Simulation summary

## beta-GaSe (P63/mmc)
PBE+D3(BJ) results
conventional cell volume (8 atoms): 197.2 Å³